{"formula": "LuNpO4", "sg": "R-3m", "xc": "r2SCAN meta-GGA", "distance between the nearest neptunium and oxygen atoms [Å]": 2.12, "distance between the nearest lutetium and oxygen atoms [Å]": 2.28}
{"formula": "NbCrIr6", "sg": "P-6m2", "xc": "r2SCAN meta-GGA", "distance between the nearest chromium and iridium atoms [Å]": 2.69, "shortest Ir–Ir distance [Å]": 2.69, "distance between the nearest niobium and iridium atoms [Å]": 2.73}